Calculations on Y₆CoBr₁₀ (P1̄) with r2SCAN+rVV10 yield an electric field gradient (EFG) Vzz at cobalt nuclei of 10.6 ×10²¹ V/m², an asymmetry parameter of the electric field gradient at Co of 0.03, a magnitude of CQ(Co) of 108 MHz and a max. NQR freq. (Co) of 23.2 MHz.

Calculations on Tl₂AlF₅ (Cmcm) with r²SCAN yield an electric field gradient (EFG) Vzz at thallium nuclei of 6.97 ×10²¹ V/m², an asymmetry parameter of the electric field gradient at Tl of 0.25, an electric field gradient (EFG) Vzz at aluminum nuclei of 2.54 ×10²¹ V/m², an asymmetry parameter of the electric field gradient at Al of 0.00, a magnitude of CQ(Al) of 8.99 MHz and a max. NQR freq. (Al) of 2.70 MHz.

Calculations on K₃CrF₆ (Fm3̄m) with r2SCAN+U yield an electric field gradient (EFG) Vzz at chromium nuclei of 0.00 ×10²¹ V/m², an electric field gradient (EFG) Vzz at fluorine nuclei of 6.27 ×10²¹ V/m² and an asymmetry parameter of the electric field gradient at F of 0.00.

Calculations on Cs₂CoFeSe₄ (Fddd) with r2SCAN+rVV10 yield an electric field gradient (EFG) Vzz at cesium nuclei of 3.85 ×10²¹ V/m², an asymmetry parameter of the electric field gradient at Cs of 0.77, a magnitude of CQ(Cs) of 0.319 MHz, a max. NQR freq. (Cs) of 0.064 MHz, an electric field gradient (EFG) Vzz at cobalt nuclei of 12.3 ×10²¹ V/m² and an asymmetry parameter of the electric field gradient at Co of 0.77.

Calculations on Y₃MgAgAu₂Ga₂ (Amm2) with r²SCAN yield an electric field gradient (EFG) Vzz at gallium nuclei of -3.30 ×10²¹ V/m², an asymmetry parameter of the electric field gradient at Ga of 0.42, a magnitude of CQ(Ga) of 13.6 MHz and a max. NQR freq. (Ga) of 7.02 MHz.

Calculations on C₁₂H₁₀ClFN₂O₂ (P1̄) with r2SCAN+rVV10 yield an electric field gradient (EFG) Vzz at chlorine nuclei of 35.2 ×10²¹ V/m², an asymmetry parameter of the electric field gradient at Cl of 0.18, a magnitude of CQ(Cl) of 69.5 MHz, a max. NQR freq. (Cl) of 34.9 MHz, an electric field gradient (EFG) Vzz at fluorine nuclei of 27.3 ×10²¹ V/m² and an asymmetry parameter of the electric field gradient at F of 0.17.

With r2SCAN+rVV10, we obtain for PbVO₃Cl (Pnma) an electric field gradient (EFG) Vzz at lead nuclei of -4.95 ×10²¹ V/m², an asymmetry parameter of the electric field gradient at Pb of 0.25, an electric field gradient (EFG) Vzz at vanadium nuclei of 2.23 ×10²¹ V/m², an asymmetry parameter of the electric field gradient at V of 0.27, a magnitude of CQ(V) of 2.80 MHz and a max. NQR freq. (V) of 0.596 MHz.

With r2SCAN+U, we obtain for BiCrBO5 (C2/c) an electric field gradient (EFG) Vzz at bismuth nuclei of 40.1 ×10²¹ V/m², an asymmetry parameter of the electric field gradient at Bi of 0.57, a magnitude of CQ(Bi) of 409 MHz, a max. NQR freq. (Bi) of 66.3 MHz, an electric field gradient (EFG) Vzz at chromium nuclei of -8.98 ×10²¹ V/m² and an asymmetry parameter of the electric field gradient at Cr of 0.52.

Calculations on SrPt₂SnSb (P4/nmm) with r²SCAN yield an electric field gradient (EFG) Vzz at antimony nuclei of 1.55 ×10²¹ V/m², an asymmetry parameter of the electric field gradient at Sb of 0.00, a magnitude of CQ(Sb) of 20.4 MHz and a max. NQR freq. (Sb) of 6.11 MHz.

With r2SCAN+rVV10, we obtain for BaTcBr₆ (C2/m) an electric field gradient (EFG) Vzz at barium nuclei of -6.12 ×10²¹ V/m², an asymmetry parameter of the electric field gradient at Ba of 0.04, a magnitude of CQ(Ba) of 34.9 MHz, a max. NQR freq. (Ba) of 17.5 MHz, an electric field gradient (EFG) Vzz at technetium nuclei of 0.75 ×10²¹ V/m² and an asymmetry parameter of the electric field gradient at Tc of 0.20.

With r²SCAN, we obtain for W₃Al₂GeSi₃ (C2) an electric field gradient (EFG) Vzz at aluminum nuclei of -1.68 ×10²¹ V/m², an asymmetry parameter of the electric field gradient at Al of 0.27, a magnitude of CQ(Al) of 5.95 MHz, a max. NQR freq. (Al) of 1.76 MHz, an electric field gradient (EFG) Vzz at germanium nuclei of -8.15 ×10²¹ V/m² and an asymmetry parameter of the electric field gradient at Ge of 0.47.

With r²SCAN, we obtain for Ni₄PtCu (Cmmm) an electric field gradient (EFG) Vzz at copper nuclei of 2.24 ×10²¹ V/m², an asymmetry parameter of the electric field gradient at Cu of 0.18, a magnitude of CQ(Cu) of 11.9 MHz and a max. NQR freq. (Cu) of 6.00 MHz.

With r²SCAN, we obtain for Ag₂FeSn₃Se₈ (R3̄m) an electric field gradient (EFG) Vzz at silver nuclei of 4.52 ×10²¹ V/m², an asymmetry parameter of the electric field gradient at Ag of 0.04, an electric field gradient (EFG) Vzz at tin nuclei of 4.43 ×10²¹ V/m² and an asymmetry parameter of the electric field gradient at Sn of 0.44.

Calculations on Tl₂CeU₂S₆ (C2/m) with r2SCAN+rVV10 yield an electric field gradient (EFG) Vzz at thallium nuclei of -5.78 ×10²¹ V/m² and an asymmetry parameter of the electric field gradient at Tl of 0.02.

Calculations on Ag₅GaAl₂ (Immm) with r²SCAN yield an electric field gradient (EFG) Vzz at gallium nuclei of -4.52 ×10²¹ V/m², an asymmetry parameter of the electric field gradient at Ga of 0.73, a magnitude of CQ(Ga) of 18.7 MHz, a max. NQR freq. (Ga) of 10.1 MHz, an electric field gradient (EFG) Vzz at aluminum nuclei of -1.13 ×10²¹ V/m² and an asymmetry parameter of the electric field gradient at Al of 0.80.

Calculations on NpO₂(SeO₃) (P2₁/m) with r2SCAN+rVV10 yield an electric field gradient (EFG) Vzz at selenium nuclei of -37.5 ×10²¹ V/m² and an asymmetry parameter of the electric field gradient at Se of 0.03.